Crystal & Space group & Functional & Hydrostatic pressure coefficient of the energy gap [meV/GPa] & Calculated dE_g/d ln V [eV] & Calculated dE_g^dir/d ln V [eV] & Logarithmic derivative of the magnetic moment with respect to volume & Inverse volume compressibility [GPa] \\
\hline
rhombohedral Zr3VF15 & R-3c & r²SCAN+U & -3.3 & 0.35 & 0.43 & 0.02 & 106 \\